Computed values

formula	symmetry	theory	result
Ca2LaCu2Zn2Si4	Immm	r²SCAN	n(La 5d) per atom summed over filled states 2.3; lanthanum 5d band centre (filled states only, Fermi level at zero) -2.51 eV; n(La 4f) per atom summed over filled states 0.2; lanthanum 4f band centre (filled states only, Fermi level at zero) -1.76 eV; n(Cu 3d) per atom summed over filled states 9.7; copper 3d band centre (filled states only, Fermi level at zero) -3.47 eV
Sc2Br3	C2/m	r2SCAN+rVV10	n(Sc 3d) per atom summed over filled states 1.7; mean energy of the filled scandium 3d states measured from the valence band edge -2.04 eV; n(Br 4p) per atom summed over filled states 5.4; mean energy of the filled bromine 4p states measured from the valence band edge -4.71 eV
Ag14ZnIn	Amm2	r²SCAN	n(Ag 4d) per atom summed over filled states 9.9; silver 4d band centre (filled states only, Fermi level at zero) -4.88 eV; n(Zn 3d) per atom summed over filled states 10; zinc 3d band centre (filled states only, Fermi level at zero) -7.70 eV; n(In 5s) per atom summed over filled states 1.4; indium 5s band centre (filled states only, Fermi level at zero) -6.12 eV
Hf2TiNi3PdAs4	Pm	r²SCAN	n(Pd 4d) per atom summed over filled states 9.1; palladium 4d band centre (filled states only, Fermi level at zero) -4.10 eV; n(As 4s) per atom summed over filled states 1.5; arsenic 4s band centre (filled states only, Fermi level at zero) -12.33 eV; n(As 4p) per atom summed over filled states 3.8; arsenic 4p band centre (filled states only, Fermi level at zero) -4.51 eV
Y3HfRh4	P4/mmm	r²SCAN	n(Y 4d) per atom summed over filled states 2.0; yttrium 4d band centre (filled states only, Fermi level at zero) -2.62 eV; n(Hf 5d) per atom summed over filled states 2.8; hafnium 5d band centre (filled states only, Fermi level at zero) -3.21 eV; n(Rh 4d) per atom summed over filled states 8.4; rhodium 4d band centre (filled states only, Fermi level at zero) -2.72 eV
FePd4Cu	Cmmm	r²SCAN	n(Fe 3d) per atom summed over filled states 6.3; iron 3d band centre (filled states only, Fermi level at zero) -4.06 eV; n(Pd 4d) per atom summed over filled states 9.4; palladium 4d band centre (filled states only, Fermi level at zero) -2.83 eV; n(Cu 3d) per atom summed over filled states 9.7; copper 3d band centre (filled states only, Fermi level at zero) -2.46 eV
MgZr2Pt2	P4/mbm	r²SCAN	n(Zr 4d) per atom summed over filled states 3.1; zirconium 4d band centre (filled states only, Fermi level at zero) -2.53 eV; n(Pt 5d) per atom summed over filled states 8.9; platinum 5d band centre (filled states only, Fermi level at zero) -3.94 eV
Cu4Ge3SiO12	Pmm2	r2SCAN+U+rVV10	n(Si 3p) per atom summed over filled states 0.9; mean energy of the filled silicon 3p states measured from the valence band edge -5.19 eV; n(O 2p) per atom summed over filled states 5.1; mean energy of the filled oxygen 2p states measured from the valence band edge -3.35 eV
Pb2NbO2(SeO3)2Cl	P21	r²SCAN	n(Se 4p) per atom summed over filled states 2.1; mean energy of the filled selenium 4p states measured from the valence band edge -4.84 eV; n(Cl 3p) per atom summed over filled states 5.5; mean energy of the filled chlorine 3p states measured from the valence band edge -1.49 eV; n(O 2p) per atom summed over filled states 4.8; mean energy of the filled oxygen 2p states measured from the valence band edge -2.69 eV
Ag5AuZn6	Immm	r²SCAN	n(Ag 4d) per atom summed over filled states 9.9; silver 4d band centre (filled states only, Fermi level at zero) -5.43 eV; n(Au 5d) per atom summed over filled states 9.8; gold 5d band centre (filled states only, Fermi level at zero) -5.23 eV; n(Zn 3d) per atom summed over filled states 10; zinc 3d band centre (filled states only, Fermi level at zero) -7.88 eV
C8H4Cu3N7	C2/c	r2SCAN+rVV10	n(H 1s) per atom summed over filled states 0.6; mean energy of the filled hydrogen 1s states measured from the valence band edge -6.85 eV
K2Pu2ZrSe6	C2/m	r2SCAN+rVV10	n(Se 4p) per atom summed over filled states 4.6; mean energy of the filled selenium 4p states measured from the valence band edge -2.77 eV
Sc3MnAl3Ge2	P-62m	r²SCAN	n(Sc 3d) per atom summed over filled states 1.9; scandium 3d band centre (filled states only, Fermi level at zero) -2.07 eV; n(Mn 3d) per atom summed over filled states 5.9; manganese 3d band centre (filled states only, Fermi level at zero) -2.36 eV; n(Al 3p) per atom summed over filled states 2.4; aluminum 3p band centre (filled states only, Fermi level at zero) -3.53 eV
Fe5RhPt4	Pmmm	r²SCAN	n(Fe 3d) per atom summed over filled states 6.5; iron 3d band centre (filled states only, Fermi level at zero) -3.86 eV; n(Rh 4d) per atom summed over filled states 8.4; rhodium 4d band centre (filled states only, Fermi level at zero) -2.96 eV; n(Pt 5d) per atom summed over filled states 9.0; platinum 5d band centre (filled states only, Fermi level at zero) -4.16 eV
Rb2SrZn3F12	R-3m	r²SCAN	n(Rb 4p) per atom summed over filled states 6.0; rubidium 4p band centre (filled states only, Fermi level at zero) -7.56 eV; n(Zn 3d) per atom summed over filled states 9.7; zinc 3d band centre (filled states only, Fermi level at zero) -4.38 eV; n(F 2p) per atom summed over filled states 5.7; fluorine 2p band centre (filled states only, Fermi level at zero) -2.23 eV
Sr2CaS3	Immm	r2SCAN+rVV10	n(S 3p) per atom summed over filled states 5.5; mean energy of the filled sulfur 3p states measured from the valence band edge -1.20 eV
potassium dithionate	P321	r²SCAN	n(K 3p) per atom summed over filled states 6.0; mean energy of the filled potassium 3p states measured from the valence band edge -10.83 eV; n(S 3p) per atom summed over filled states 1.8; mean energy of the filled sulfur 3p states measured from the valence band edge -6.25 eV; n(O 2p) per atom summed over filled states 4.9; mean energy of the filled oxygen 2p states measured from the valence band edge -2.66 eV
C10H8Er2N4O14S	C2/c	r2SCAN+rVV10	n(N 2p) per atom summed over filled states 3.6; mean energy of the filled nitrogen 2p states measured from the valence band edge -4.82 eV; n(H 1s) per atom summed over filled states 0.5; mean energy of the filled hydrogen 1s states measured from the valence band edge -7.07 eV; n(S 3p) per atom summed over filled states 1.2; mean energy of the filled sulfur 3p states measured from the valence band edge -6.43 eV
ZnFeSnO4	P4122	r2SCAN+U	n(Sn 5p) per atom summed over filled states 0.9; mean energy of the filled tin 5p states measured from the valence band edge -5.62 eV; n(O 2p) per atom summed over filled states 5.2; mean energy of the filled oxygen 2p states measured from the valence band edge -4.19 eV
elpasolite Cs2NaYBr6	Fm-3m	r2SCAN+rVV10	n(Cs 5p) per atom summed over filled states 6.0; mean energy of the filled cesium 5p states measured from the valence band edge -6.56 eV; n(Y 4d) per atom summed over filled states 1.7; n(Br 4p) per atom summed over filled states 5.6; mean energy of the filled bromine 4p states measured from the valence band edge -1.11 eV
TlLaW2O8	C2/m	r²SCAN	n(Tl 6s) per atom summed over filled states 1.9; mean energy of the filled thallium 6s states measured from the valence band edge -2.53 eV; n(Tl 6p) per atom summed over filled states 0.5; mean energy of the filled thallium 6p states measured from the valence band edge -3.20 eV; n(La 5d) per atom summed over filled states 1.0; mean energy of the filled lanthanum 5d states measured from the valence band edge -3.67 eV
MgMn3Cl8	R-3m	r2SCAN+U+rVV10	n(Mn 3d) per atom summed over filled states 5.2; mean energy of the filled manganese 3d states measured from the valence band edge -2.77 eV; n(Cl 3p) per atom summed over filled states 5.6; mean energy of the filled chlorine 3p states measured from the valence band edge -2.57 eV
SrAl4Sb2O12	I4/m	r²SCAN	n(O 2p) per atom summed over filled states 5.1; mean energy of the filled oxygen 2p states measured from the valence band edge -2.58 eV
AgPb2NpS5	Cmc21	r2SCAN+rVV10	n(Np 5f) per atom summed over filled states 3.9; mean energy of the filled neptunium 5f states measured from the valence band edge -1.11 eV; n(S 3p) per atom summed over filled states 4.5; mean energy of the filled sulfur 3p states measured from the valence band edge -2.37 eV
Ag2Au3Ga2	C2/m	r²SCAN	n(Ag 4d) per atom summed over filled states 9.8; silver 4d band centre (filled states only, Fermi level at zero) -4.91 eV; n(Au 5d) per atom summed over filled states 9.7; gold 5d band centre (filled states only, Fermi level at zero) -5.00 eV; n(Ga 4s) per atom summed over filled states 1.4; gallium 4s band centre (filled states only, Fermi level at zero) -6.73 eV
YbTaH7	P21/m	r²SCAN	n(Yb 5d) per atom summed over filled states 1.5; ytterbium 5d band centre (filled states only, Fermi level at zero) -5.27 eV; n(Yb 4f) per atom summed over filled states 13.8; n(Ta 5d) per atom summed over filled states 3.9; tantalum 5d band centre (filled states only, Fermi level at zero) -4.81 eV
Tl3Sc2UTe6	C2/m	r2SCAN+rVV10	n(U 5f) per atom summed over filled states 3.2; mean energy of the filled uranium 5f states measured from the valence band edge -0.23 eV; n(Te 5s) per atom summed over filled states 1.7; mean energy of the filled tellurium 5s states measured from the valence band edge -11.29 eV; n(Te 5p) per atom summed over filled states 4.5; mean energy of the filled tellurium 5p states measured from the valence band edge -2.80 eV
α-cesium molybdate	-	r²SCAN	n(Cs 5p) per atom summed over filled states 5.9; mean energy of the filled cesium 5p states measured from the valence band edge -5.84 eV; n(Mo 4d) per atom summed over filled states 3.5; mean energy of the filled molybdenum 4d states measured from the valence band edge -2.80 eV; n(O 2p) per atom summed over filled states 4.9; mean energy of the filled oxygen 2p states measured from the valence band edge -1.15 eV
Ba8RhAg2Au	P2/m	r²SCAN	n(Au 5d) per atom summed over filled states 9.8; gold 5d band centre (filled states only, Fermi level at zero) -4.90 eV
Ba3Te2Se	Immm	r2SCAN+rVV10	n(Se 4p) per atom summed over filled states 5.5; mean energy of the filled selenium 4p states measured from the valence band edge -1.16 eV
Nb2IrSi2	C2/m	r²SCAN	n(Nb 4d) per atom summed over filled states 4.3; niobium 4d band centre (filled states only, Fermi level at zero) -2.69 eV; n(Ir 5d) per atom summed over filled states 8.1; iridium 5d band centre (filled states only, Fermi level at zero) -4.01 eV; n(Si 3p) per atom summed over filled states 2.8; silicon 3p band centre (filled states only, Fermi level at zero) -4.54 eV
Nb10Ga3Sn3	Fmm2	r²SCAN	n(Sn 5s) per atom summed over filled states 1.2; tin 5s band centre (filled states only, Fermi level at zero) -8.36 eV; n(Sn 5p) per atom summed over filled states 2.8; tin 5p band centre (filled states only, Fermi level at zero) -3.24 eV